Calculated properties

We ran r2SCAN+rVV10 on C5H8O4 in No. 14 and found that its unit cell volume is 618.1 Å³, its number of formula units Z is 4 and its volume per atom is 9.090 Å³.

When Cd1 Se4 Sn3 in No. 166 is calculated with DFT-r2SCAN, the unit cell volume (hexagonal axes, 48 atoms) is 1260 Å³.

When Cu2 La1 O4 S2 Sb2 in No. 139 is calculated with r2SCAN+rVV10, the unit cell volume (Z = 2) is 346.5 Å³.

When Ca2 O6 Sn1 Ti1 in No. 123 is calculated with MACE-MPA-0 (machine-learned potential), the cell volume V (10 atoms) is 125.8 Å³ and the volume per atom is 12.58 Å³.

We ran HISS on MoS3 in Imma and found that its volume of the conventional unit cell (Z = 4) is 300.0 Å³.

When Al4 Fe1 Zr1 in No. 123 is calculated with DFT-r2SCAN, the cell volume V is 188.3 Å³ and the number of formula units Z is 2.

We ran r2SCAN+rVV10 on AuI (gold(I) iodide) in No. 138 and found that its unit cell volume is 257.6 Å³ and its number of formula units Z is 4.

When Li2BeO2 in P21/c is calculated with DFT-r2SCAN, the unit-cell volume is 153.8 Å³ and the number of formula units Z is 4.

We ran r2SCAN+SOC on Cu2 Lu2 S2 Se1 Te1 in No. 8 and found that its cell volume V is 356.3 Å³ and its number of formula units Z is 2.

When Ba1 Bi2 Hf1 O8 in No. 12 is calculated with MACE-MPA-0 (machine-learned potential), the cell volume (Z = 2) is 398.4 Å³.

When Co2 Ni1 in No. 62 is calculated with DFT-r2SCAN, the unit cell volume (12 atoms) is 127.8 Å³ and the volume per atom is 10.65 Å³.

We ran DFT-PBEsol on As3 Ga4 Sb1 in No. 156 and found that its unit cell volume is 193.1 Å³ and its number of atoms in the cell is 8.